Calculated properties

## ordered Sn0.5Ge2.5C in Pmm2
DFT (PBEsol) results
N(E) within ~0.2 eV of EF: 0.054 states/eV per atom